DFT results

[r2SCAN meta-GGA] CuAlTeS [I2_12_12_1]: net magnetic moment = 0.00 μB per atom
[r2SCAN+rVV10] manganese dioxide (100) grown on cesium hexachlorostannate (110): work of separation = 0.140 J/m², shortest distance across = 3.12 Å, interface dipole = 0.185 eV
[r2SCAN+rVV10 shifted to the HSE06 gap] BiAlSe [P2_1/m]: refractive index at long wavelengths = 3.09, electronic permittivity = 9.55, refractive index at 589 nm = 3.58, birefringence at long wavelengths = 0.434, birefringence at 589 nm = 0.380, onset of direct absorption at 1 per μm = 1.15 eV
[r2SCAN meta-GGA] Hf2ZrGa4 [I4/mmm]: unscreened plasma energy of free electrons = 4.30 eV, least unscreened plasma energy over polarisations = 3.79 eV, lowest plasmon = 16.40 eV, sunlight absorbed by an opaque piece = 48 %, daylight through a 10 nm film = 24 %, width of hyperbolic range = 0.00 eV
[r2SCAN+U] Nd8YCr7O24(201) slab [P-1]: surface energy = 1.44 J/m²
[r2SCANh] C12H12N2Te2 [P-1], +1.5% uniaxial strain parallel to [001]: calculated band gap = 2.13 eV
[r2SCAN meta-GGA] Ni8Ge2Sb [C2/m]: field gradient Vzz (Ge) = 5.75 ×10²¹ V/m², field gradient's asymmetry (Ge) = 0.47, quadrupole coupling size (Ge) = 27.3 MHz, highest NQR line (Ge) = 4.46 MHz, field gradient Vzz (Sb) = -9.71 ×10²¹ V/m², field gradient's asymmetry (Sb) = 0.05
[r2SCAN meta-GGA] ZrNi2 [Fd-3m], (110) surface, ending in Ni over ZrNi and, on the other side, ending in ZrNi over Ni: mean surface energy = 2.23 J/m², mean tensile surface stress averaged over directions = 1.0 N/m
[r2SCAN meta-GGA] durangite (NaAl(AsO4)F): energy above hull = 0.0 meV/atom, cohesive energy = 4.92 eV/atom, density = 3.91 g/cm³ [expt.: density = 3.92 g/cm³ (durangite, monoclinic, calculated from X-ray cell)]
[HSE06 hybrid DFT] Sn2IF3 [C222_1]: electronic permittivity = 4.32, refractive index = 2.08, birefringence = 0.192, reflectance below the gap = 0.123, electronic polarisability = 17.6 Å³ per formula unit
[r2SCAN meta-GGA] LaRuIrP2 [I-4m2]: electrons per atom (filled shells, Ir 5d) = 7.8, band centre from the Fermi level (filled shells, Ir 5d) = -4.06 eV, electrons per atom (filled shells, P 3p) = 3.4, band centre from the Fermi level (filled shells, P 3p) = -5.06 eV
[r2SCAN meta-GGA] Nb3Mn8Ru [P3m1]: resistivity times mean free path along worst axis = 70.4 ×10⁻¹⁶ Ω m²
[r2SCAN meta-GGA] LiCd3PS6 [Cc]: energy above hull = 0.0 meV/atom, cohesive energy = 3.13 eV/atom, density = 3.78 g/cm³
[HSE06 hybrid DFT] Sr8Sb5Te [I-4], Ca substituting for Sr (site 1 of 2), 1 in 16: density of states within about 0.4 eV of the Fermi level = 0.487 states/eV per atom
[HSE06 hybrid DFT] ScInTeO6 [P312]: calculated band gap = 4.54 eV
[r2SCAN meta-GGA] Mg2Cu2Al [Immm]: absorption of a small sphere in water (400 to 700 nm) = 14 μm²/μm³, absorption of a small sphere in water (700 to 1350 nm) = 3.5 μm²/μm³
[r2SCAN meta-GGA] CaCo2Sn2(101) slab [I4/mmm], 3.9-Å-thick slab: net magnetic moment = 0.64 μB per atom
[r2SCAN with HSE06 band edges] Mg3Al2Si3O12 garnet, lithium dopant on a magnesium site (LiMg) (remark: further charges may be stable): transition level above valence band (0/-1) = 1.65 eV, transition level below conduction band (0/-1) = 5.40 eV
[DFT (PBEsol)] ordered Ba0.75Ca0.25 [P-6m2]: lowest optical phonon at the zone centre (negative if imaginary) = 23.68 cm⁻¹
[r2SCAN+rVV10] PbGa2NpBr8 [P2/m]: hole mass (at 3° from the normal to the ab plane) = 0.90 m_e, hole mass (along b) = 2.6 m_e, hole mass (at 3° from a) = 2.8 m_e
[r2SCAN+rVV10 with HSE06 band edges] Cu2MgSnTe4 [I-42m], magnesium antisite on the tin site (MgSn), Δμ at the growth limit of lowest defect ΔHf (remark: further charges may be stable): formation energy with Fermi level in mid gap = 1.04 eV
[HSE06 hybrid DFT] KFe(SO5)(SO4) [P2_1/m]: calculated least direct gap = 2.77 eV
[r2SCAN meta-GGA] Ca4Mg3Cu2 [C2/m]: resistivity times mean free path along worst axis = 22.8 ×10⁻¹⁶ Ω m²
[HSE06 hybrid DFT] Pt2Sn3 [P2_1/m]: calculated band gap = 0.00 eV